Computed values

## Eu3Ni7BC in P63/mmc
PBE+U results
cell volume V (24 atoms): 339.4 Å³

## BAs in P6_3/mmc
r²SCAN+rVV10 results
cell volume V (4 atoms): 73.71 Å³
volume per atom: 18.43 Å³

## CeCoAs in F-43m
GGA-PBE results
unit cell volume: 233.0 Å³
number of atoms in the cell: 12

## Ni5Zn3In2 in C2/m
r²SCAN results
conventional cell volume: 261.0 Å³
number of formula units Z: 2

## SrAg6Al4 in P-6m2
r²SCAN results
conventional cell volume: 209.7 Å³
number of atoms in the cell: 11

## Fr2Ga2P2O in C2/m
AM05 results
conventional cell volume: 359.8 Å³
number of atoms in the cell: 14

## RbTl(BF4)2 in R-3m
r²SCAN results
unit cell volume (hexagonal axes, Z = 3): 562.7 Å³
volume per atom: 15.63 Å³

## Ta2WMo in P4/mmm
PET-OMAD-S (machine-learned potential) results
conventional cell volume (4 atoms): 65.66 Å³
volume per atom: 16.42 Å³

## W2GeP in Cmm2
r²SCAN results
cell volume (8 atoms): 116.3 Å³

## Hf2NiRh4Pt in P4/mmm
r²SCAN results
volume of the conventional unit cell (8 atoms): 118.5 Å³

## NaLi2BN2 in I4/mmm
r²SCAN+rVV10 results
volume of the conventional unit cell (Z = 2): 123.8 Å³

## wurtzite CdSe
PBE+D3 results
cell volume V: 113.1 Å³
number of atoms in the cell: 4

## HfS2 in Pa-3
r²SCAN+D3(BJ) results
unit cell volume (Z = 4): 244.8 Å³

## Cs3RbSe2 in P-4m2
SevenNet-l3i5 (machine-learned potential) results
conventional cell volume (6 atoms): 299.2 Å³
volume per atom: 49.86 Å³

## Ba2Mg14Al3 in R-3m
GGA-PBEsol results
unit cell volume (hexagonal axes): 1387 Å³
number of atoms in the cell: 57

## LaTh3CN3 in Pm-3m
HSEsol results
unit cell volume (8 atoms): 140.9 Å³

## UNi2P2 in I4/mmm
r²SCAN results
remark: doubtful
cell volume V (Z = 2): 142.8 Å³

## CdCoC2O6 in R-3
r²SCAN results
volume of the unit cell (hexagonal axes, 30 atoms): 310.7 Å³
volume per atom: 10.36 Å³

## Zn8Ag in I4/mmm
GGA-PBEsol results
unit cell volume (Z = 2): 259.2 Å³

## Fe5Ni6Ge in Immm
r²SCAN results
unit cell volume (24 atoms): 272.2 Å³

## Ti5SnAs6 in C2/m
SevenNet-0 (machine-learned potential) results
cell volume: 439.6 Å³
number of formula units Z: 2

## Ca4HfN4 in P-1
r²SCAN results
unit cell volume (Z = 2): 303.4 Å³
volume per atom: 16.85 Å³

## LiMgP in P-43m
r²SCAN results
cell volume V: 218.9 Å³
number of atoms in the cell: 12

## In3Sn in Pmmn
GGA-PBE results
unit cell volume (8 atoms): 224.8 Å³

## Lu2Ta5V3Fe20 in I-4m2
r²SCAN results
volume of the conventional unit cell: 816.6 Å³
number of formula units Z: 2

## BaZnGe2Se6 in P1
GGA-PBEsol results
unit cell volume: 516.6 Å³
number of formula units Z: 2
volume per atom: 25.83 Å³

## Zr2NiSi4SbTe in P4mm
r²SCAN results
unit cell volume: 338.2 Å³
number of formula units Z: 2

## Cu2TiF6 in P-31m
GGA-PBEsol results
unit cell volume: 105.0 Å³
number of formula units Z: 1
volume per atom: 11.66 Å³

## Al4BAs3Sb2 in R3m
GGA-PBEsol results
unit cell volume (hexagonal axes, Z = 3): 703.9 Å³
volume per atom: 23.46 Å³

## MgCdZn2O4 in Amm2
SevenNet-l3i5 (machine-learned potential) results
volume of the unit cell (16 atoms): 225.0 Å³
volume per atom: 14.06 Å³

## Tm5Pd2Sb in I4/mcm
r²SCAN results
volume of the unit cell: 776.0 Å³
number of formula units Z: 4

## RbLi2F3 in Immm
DFT-LDA results
cell volume: 136.5 Å³
number of atoms in the cell: 12